{"compound": "CaMnN2", "space_group": "Pnma", "method": "r2SCAN", "44 component of the elastic stiffness tensor in Voigt notation [GPa]": 60.0, "55 component of the elastic stiffness tensor in Voigt notation [GPa]": 40.4, "66 component of the elastic stiffness tensor in Voigt notation [GPa]": 53.6}
{"compound": "C8H4ClNO2", "space_group": "Pna21, #33", "method": "r2SCAN+rVV10", "hole eff. mass (c direction) [m₀]": 6.7, "hole effective mass along [010] [m₀]": 30}
{"compound": "a-Si26B8.9Zr2.2O49N13.8", "method": "r2SCAN+rVV10", "remark": "a learned potential made the glass", "ρ [g/cm3]": 2.454, "modulus of elasticity in tension [GPa]": 77.983, "⟨CN_cation⟩": 3.785, "mean bond length [angstrom]": 1.637, "energy of formation ΔEf [eV/atom]": -2.414}
{"compound": "Zr2CrCoIr2Al2", "space_group": "P-4m2, #115", "method": "r2SCAN", "ωp [eV]": 1.85, "Fermi-surface rms average of vF [×10⁵ m/s]": 2.64, "product of electrical resistivity ρ and carrier mean free path λ [×10⁻¹⁶ Ω m²]": 41.7, "minimum plasma frequency [eV]": 0.98, "maximum Drude plasma frequency [eV]": 2.89, "figure of merit ρλ along the optimal transport axis [×10⁻¹⁶ Ω m²]": 18.6}
{"compound": "Bi5Ga3Cl12", "space_group": "R-3c", "method": "r2SCAN+rVV10", "vibrational free energy F_vib at T = 50 K [meV per atom]": 24, "vibrational free energy F_vib at T = 100 K [meV per atom]": 16, "vibrational free energy F_vib at T = 200 K [meV per atom]": -13, "vibrational free energy F_vib at T = 298 K [meV per atom]": -53, "vibrational free energy F_vib at T = 600 K [meV per atom]": -219, "vibrational free energy F_vib at T = 1000 K [meV per atom]": -499}
{"compound": "Ni-Rh-Pt compound NiRh2Pt", "space_group": "P4/mmm, #123", "method": "r2SCAN", "imaginary dielectric function ε2 (interband only) at 3 eV": 13, "imaginary dielectric function ε2 (interband only) at 5 eV": 4.6}
{"compound": "Rh-Cu compound RhCu5", "space_group": "R32, #155", "method": "PET-OMat-S (machine-learned potential)", "V/N [Å3/atom]": 12.3}
{"compound": "Pa-Ru-Rh-Sn compound Pa3Ru2RhSn3", "space_group": "P-62m, #189", "method": "r2SCAN", "highest magnetic moment on any atom [μ_B]": 0.33, "spontaneous magnetization [T]": 0.07, "Fermi-level spin polarization magnitude [%]": 78, "lowest energy among non-FM spin configurations, referenced to FM [meV per magnetic atom]": 4}